## Cu$_{2}$CaK$_{2}$Cl$_{6}$ (space group C2/m, monoclinic)
DFT-HSE06 results
calculated bandgap energy: 4.16 eV

## ScKTe2 (space group R3m)
GW (G₀W₀@r2SCAN) results
calculated bandgap energy: 2.39 eV

## strontium metatantalate (SrTa$_{2}$O$_{6}$) (space group P4/mmm, tetragonal), +2% (001) biaxial strain
r2SCANh results
calculated bandgap energy: 3.35 eV
experiment: unstrained SrTa2O6 (orthorhombic, Pnma): band gap 4.4 eV

## Nb$_{2}$TiZnO$_{8}$ (space group P2, monoclinic)
DFT-HSE06 results
calculated bandgap energy: 4.14 eV

## CuTmEuS$_{3}$ (space group Cmcm, orthorhombic)
DFT-HSE06 results
remark: 4f levels left out
calculated bandgap energy: 1.50 eV

## ZnHfTiO5 (space group Pmma)
DFT-HSE06 results
calculated bandgap energy: 4.16 eV

## AgScSeS (space group Cm)
DFT-HSE06 results
calculated bandgap energy: 1.63 eV

## YAuGeTe3 (space group Cmcm)
r2SCAN+rVV10 results
calculated bandgap energy: 0.00 eV

## MgZn2S2Se (space group P3m1)
DFT-HSE06 results
calculated bandgap energy: 2.85 eV

## VGa$_{2}$NiO$_{6}$ (space group C2/c, monoclinic)
DFT-HSE06 results
calculated bandgap energy: 3.14 eV

## RuIn3 (space group P42/mnm)
GW (G₀W₀@r2SCAN) results
calculated bandgap energy: 0.49 eV

## Cr$_{8}$Ta$_{3}$Hf (space group P$\bar{4}$m2, tetragonal)
r2SCAN-L results
calculated bandgap energy: 0.00 eV